With DFT-PBEsol, we obtain for ZrCo2Si2 in I4/mmm a phonon contribution to the resistivity at T = 300 K along the best-conducting axis of 7.46 micro-ohm cm, a maximum-to-minimum directional resistivity ratio of 2.36 and a resistivity of a square wire of width 8 nm at 300 K of 15.3 micro-ohm cm. With DFT-PBEsol, we obtain for tetragonal LiNiAl₅ in P4/mmm a phonon contribution to the resistivity at T = 300 K along the best-conducting axis of 9.88 micro-ohm cm, a maximum-to-minimum directional resistivity ratio of 1.22, a phonon-limited electrical resistivity at 77 K from the Ziman formula of 1.22 micro-ohm cm, a temperature coefficient of the phonon-limited resistivity at 300 K of 0.39 % per K, an electron mean free time in the Drude model at 300 K of 13.6 fs and a Drude plasma frequency ωp from PBEsol of 5.86 eV. With DFT-PBEsol, we obtain for CaY2PPo2 in P-3m1 a phonon contribution to the resistivity at T = 300 K along the best-conducting axis of 26.08 micro-ohm cm, a maximum-to-minimum directional resistivity ratio of 4.70, a phonon-limited electrical resistivity at 77 K from the Ziman formula of 5.53 micro-ohm cm, a temperature coefficient of the phonon-limited resistivity at 300 K of 0.36 % per K, an electron mean free time in the Drude model at 300 K of 16.6 fs and a Drude plasma frequency ωp from PBEsol of 2.89 eV. With DFT-PBEsol, we obtain for hexagonal ReGa in P6₃/mmc a phonon contribution to the resistivity at T = 300 K along the best-conducting axis of 42.11 micro-ohm cm, a maximum-to-minimum directional resistivity ratio of 1.15 and a resistivity of a square wire of width 8 nm at 300 K of 62.8 micro-ohm cm. With DFT-PBEsol, we obtain for cubic Ca₂IrH₆ in Fm-3m a phonon contribution to the resistivity at T = 300 K along the best-conducting axis of 22.00 micro-ohm cm, a maximum-to-minimum directional resistivity ratio of 1.00, a phonon-limited electrical resistivity at 77 K from the Ziman formula of 2.74 micro-ohm cm, a temperature coefficient of the phonon-limited resistivity at 300 K of 0.47 % per K, an electron mean free time in the Drude model at 300 K of 26.0 fs and a Drude plasma frequency ωp from PBEsol of 2.93 eV. Calculations on cubic MgZrIr₂ in Fm-3m with DFT-PBEsol yield a phonon contribution to the resistivity at T = 300 K along the best-conducting axis of 7.43 micro-ohm cm, a maximum-to-minimum directional resistivity ratio of 1.00, a phonon-limited electrical resistivity at 77 K from the Ziman formula of 1.29 micro-ohm cm, a temperature coefficient of the phonon-limited resistivity at 300 K of 0.358 % per K, an electron mean free time in the Drude model at 300 K of 121.7 fs and a Drude plasma frequency ωp from PBEsol of 2.33 eV. Calculations on cubic Ru₄CuGa₃ in Im-3m with DFT-PBEsol yield a phonon contribution to the resistivity at T = 300 K along the best-conducting axis of 13.82 micro-ohm cm, a maximum-to-minimum directional resistivity ratio of 1.00, a phonon-limited electrical resistivity at 77 K from the Ziman formula of 2.32 micro-ohm cm, a temperature coefficient of the phonon-limited resistivity at 300 K of 0.36 % per K, an electron mean free time in the Drude model at 300 K of 11.0 fs and a Drude plasma frequency ωp from PBEsol of 5.68 eV. With DFT-PBEsol, we obtain for RbSrAu2Sb2 in P-3m1 a phonon contribution to the resistivity at T = 300 K along the best-conducting axis of 14.23 micro-ohm cm, a maximum-to-minimum directional resistivity ratio of 775.05, a phonon-limited electrical resistivity at 77 K from the Ziman formula of 4.41 micro-ohm cm, a temperature coefficient of the phonon-limited resistivity at 300 K of 0.345 % per K, an electron mean free time in the Drude model at 300 K of 19.1 fs and a Drude plasma frequency ωp from PBEsol of 3.46 eV.